With optB86b-vdW, we obtain for PbS [Cmcm] a unit cell volume (8 atoms) of 207.1 Å³. Calculations on LiSn [R-3m] with DFT (r2SCAN) yield a cell volume (hexagonal axes, 12 atoms) of 290.0 Å³. Calculations on rhombohedral ordered Zn0.5Hg0.5Se0.5Te0.5 [R3m] with DFT (PBEsol) yield a unit cell volume (hexagonal axes) of 340.2 Å³, a number of atoms in the cell of 12 and a volume per atom of 28.35 Å³. Calculations on orthorhombic Ag2Mg8Rh [Immm] with DFT (r2SCAN) yield a unit cell volume (Z = 2) of 422.2 Å³ and a volume per atom of 19.19 Å³. With PET-MAD-S 1.6 (machine-learned potential), we obtain for tetragonal AgAuY6Zn4 [I4/mmm] a conventional cell volume (Z = 2) of 549.7 Å³. With hybrid DFT (HSE06), we obtain for rhombohedral Mn3O16Ti3Zn4 [R32] a volume of the conventional unit cell (hexagonal axes) of 1708 Å³, a number of atoms in the cell of 156 and a volume per atom of 10.95 Å³. Calculations on tetragonal RaTe2 [I4/mcm] with r2SCAN+rVV10 yield a cell volume V of 495.6 Å³ and a number of formula units Z of 4. With rSCAN, we obtain for tetragonal AsAuO4 [I-4] a volume of the unit cell (12 atoms) of 162.3 Å³.